Computed values

- La2NiIr3Sn4 (P-4m2): DFT (r2SCAN) volume of the conventional unit cell (Z = 1) 218.0 Å³